When DyCu(TeO3)2Cl (space group #14) is calculated with r²SCAN+U, the Néel temperature excluding 4f moments is 2.6 K, the TMF (4f moments excluded) is 13 K and the Weiss temperature neglecting the 4f magnetic moments is -13 K.